Calculated properties

## Zr2ON2 (P1), Al on Zr's site, site 1a at 0.79 0.32 0.04, in the growth that favours it most
r2SCAN with HSE06 band edges results
E_f(q = +1, EF = E_VBM): 3.96 eV
E_f(q = 0, EF = E_VBM): 3.33 eV
E_f(q = -1, EF = E_VBM): 3.94 eV

## LiCsTeCl₆ (P312), under 6 GPa pressure
PBEsol results
lowest optical phonon frequency at Γ (imaginary shown as negative): -51.79 1/cm
⟨ε∞⟩: 4.031
polarization-averaged long-wavelength refractive index: 2.008

## PtLa₂CaO₆ (P2₁/c), calculated at 600 K
r2SCAN results
a-axis phonon thermal conductivity κph: 1.9 W/mK
κL along b: 1.8 W/mK
κL along c: 1.9 W/mK

## NbAlBa₂O₆ (R3̄m)
r2SCAN results
2p orbital population per O atom (occupied states): 5.1
centroid of the occupied O 2p PDOS (E_VBM = 0): -2.24 eV

## SnHgCs₂ (Cmcm), (110) surface
r2SCAN results
surface energy γ: 0.22 J/m^2

## tetragonal PrOCl (001) on top of orthorhombic Ta₃N₅ (001)
r2SCAN+rVV10 results
interfacial work of separation: 0.392 J/m^2
shortest distance across the interface: 2.74 Å
dipole potential step across the interface: -0.581 eV

## AgNCO (Cmcm), (100)-plane biaxial strain: +1%
rVV10 results
volume: 15.2 Å^3/atom

## TlClO₄ (Pnma)
r2SCAN results
C44: 3.7 GPa
C55: 6.7 GPa
C66: 9.7 GPa

## InNi₆As (P4/mmm)
r2SCAN results
interband imaginary permittivity ε″ at 3 eV: 9.9
interband imaginary permittivity ε″ at 5 eV: 8.7

## BiAsTeSe₂ (R3m)
r2SCAN and r2SCAN+rVV10 results
static k value: 118.0

## NiLaSi₂ (R3̄m)
MACE-MPA-0 (machine-learned potential) results
lowest optical phonon frequency at Γ (imaginary shown as negative): 132.6 1/cm

## TaPb₂O₄ (I4/mmm)
LDA results
remark: doubtful: it includes the strain energy of another functional's geometry
formation energy: -2.06 eV per atom

## PuAuBr₄ (C2/c)
r2SCAN+rVV10 results
in-plane conduction-band effective mass: 39 m_e
m*_DOS (electrons): 18 m_e
effective density of states in the conduction band at 300 K: 1.8e+21 cm⁻³
energy offset of the next same-spin conduction band: 0.00 eV
effective hole mass for density of states calculations: 29 m_e
valence band effective density of states Nv at 300 K: 3.8e+21 cm⁻³

## Be₂Ti₆C₇ (R3̄m), (0001) surface
r2SCAN results
work function Φ: 3.98 eV

## Cu₂LiPSe₄ (I4̄2m)
r2SCAN+rVV10 results
B0: 57 GPa

## RbCsSiTeS₂ (C2/m)
r2SCAN+rVV10 results
C11: 33.4 GPa
C12: 6.6 GPa
C13: 12.1 GPa
C22: 38.8 GPa
C23: 0.9 GPa
C33: 34.1 GPa

## Zn₆IrNiSr₂ (R3̄m)
r2SCAN results
real part ε1 of the complex permittivity for 633 nm light: 1.7
imaginary part of the dielectric function at 633 nm: 11

## C₂₄H₄₂Br₂N₂S₂Si₂ (P1̄)
HSE06 results
theoretical smallest direct band-gap energy Eg,dir: 3.48 eV
theoretical electronic band gap Eg with SOC included: 3.42 eV

## Al₂In₃AsSb₄ (R3m), under 1 GPa pressure
r2SCAN results
volume: 30.9 Å^3/atom

## Zr₂CN₄ (P3̄m1)
PBEsol results
lowest optical phonon frequency at Γ (imaginary shown as negative): 148.4 1/cm
⟨ε∞⟩: 7.053
polarization-averaged long-wavelength refractive index: 2.656
ne − no: 0.298

## Ti₃CdN₂ (P6₃/mmc), (0001) surface
LDA results
surface energy γ: 1.78 J/m^2

## Ca₃Na₂Si₃O₁₀ (C2/c)
r2SCAN results
effective hole mass along a direction tilted 15° from the c axis: 22 m_e
mh* along b: 25 m_e

## monoclinic WFeSr₂O₆, gap: HSE06, wavelength: 589, thickness: 500
r2SCAN+U with independent particles and HSE06's gap, at long wavelengths results
static refractive index in the independent-particle approximation: 2.20
IPA birefringence Δn(0) in the static limit: 0.068

## α-MoSi₂, dilute limit of Co doping
r2SCAN results
remark: it replaces Mo; with a chemical potential of -1.41 eV for the replaced atom
solution energy relative to the elemental solute: 0.69 eV

## C17H12ClNO (P-1)
r2SCAN+rVV10 results
C44: 3.0 GPa
C55: 5.6 GPa
C66: 6.5 GPa
C14: 0.2 GPa
C15: 1.1 GPa
C16: 6.8 GPa

## Ru₃Hf₂Sb₂ (R3m), (011̄2) surface, top layer Ru, then 2 Hf, from the bulk band edges
HSE06 results
E_vac − E_VBM: 3.76 eV

## Rb2TlAs (P21/m)
r2SCAN+rVV10 shifted to the HSE06 gap results
theoretical absorption onset relative to the band gap: 0.01 eV
threshold energy for direct absorption of 10 per micrometer: 1.58 eV
coefficient of direct absorption for 589 nm light: 24 per μm
photovoltaic efficiency limit of a 0.5 μm film from direct optical transitions: 30.1 %

## CaLaAgSe2S (Cmcm)
r2SCAN+rVV10 shifted to the HSE06 gap results
long-wavelength index of refraction: 2.60
high-frequency dielectric constant: 6.77
RI at 589 nm: 2.83
long-wavelength refractive-index anisotropy: 0.060
birefringence at 589 nm: 0.088
threshold energy for direct absorption of 1 per micrometer: 2.70 eV

## FeAlTiO5 (Cmc21), (100) surface
r2SCAN results
surface energy γ: 1.06 J/m^2

## La2Pt6ZnB (R-3m)
r2SCAN results
Zn quadrupolar coupling magnitude: 29.5 MHz
Zn NQR frequency ν_NQR (highest line): 8.85 MHz
Vzz at the B nucleus: -0.20 ×10²¹ V/m²
η of the EFG at B: 0.00
B quadrupolar coupling magnitude: 0.195 MHz
B NQR frequency ν_NQR (highest line): 0.098 MHz

## In₅AgSc₂ (Pbam)
r2SCAN results
real part ε1 of the complex permittivity for 633 nm light: -14
imaginary part of the dielectric function at 633 nm: 31

## CuScLa₂ (P4mm)
PBEsol results
volume: 25.2 Å^3/atom